Calculated properties

| crystal | space group | theory | remark | total magnetic moment per formula unit [μB] |
|---|---|---|---|---|
| cubic YNi4Sn | F-43m | DFT-r2SCAN | - | 0.00 |
| trigonal CrCdInF6 | P312 | DD-RSH-CAM | another spin order may be lower | 3.00 |
| triclinic SrMn23F48 | P1 | r²SCAN+U | - | 5.00 |
| rhombohedral Cu5AlO4 | R-3m | DFT-r2SCAN | - | 0.00 |
| Be3In2O4 | C2221 | DFT-r2SCAN | - | 0.00 |
| orthorhombic La3SbP2 | Immm | r²SCAN+rVV10 | - | 0.00 |
| Magnéli phase V5O9 | - | revPBE | - | 7.0 |
| monoclinic VOF | P21/c | DFT-PBE | - | 2.00 |
| tetragonal MgRhH | P4/mmm | DFT-r2SCAN | - | 0.00 |
| tetragonal MnScThO5 | I4mm | r²SCAN+U | the magnetic order is undecided | 4.0 |
| CaCu5-type LaCo5 | - | LAK | - | 8.31 |
| triclinic CuMn7(PO4)12 | P1 | r²SCAN+U | - | 0.00 |
| cubic Rb3SbSe4 | I-43m | r²SCAN+rVV10 | - | 0.00 |
| orthorhombic KNaMnO3 | Cmcm | PBE+U | - | 0.00 |
| NbRuMo4 | Cmm2 | optB88-vdW | - | 0.42 |
| rhombohedral Li2CoMn3O8 | R-3m | DFT (LDA) | - | 8.00 |
| tetragonal LiAlGe | P4/nmm | DFT-PBEsol | - | 0.00 |
| tetragonal Sr2MnMoO6 | I4/m | DFT-r2SCAN | - | 0.00 |
| hexagonal LaGa2 | P6/mmm | revTPSS | - | 0.00 |
| hexagonal Nb5Ge3 | - | DFT-r2SCAN | - | 0.00 |
| triclinic BiTeOF7 | P-1 | DFT-HSE06 | - | 0.00 |
| hexagonal GdHg3 | P63/mmc | DFT-r2SCAN | - | 0.00 |
| cubic CaRuO3 | Pm-3m | SCAN+rVV10 | another spin order may be lower | 2.00 |
| monoclinic Co3Ir2 | C2/m | DFT-r2SCAN | - | 7.04 |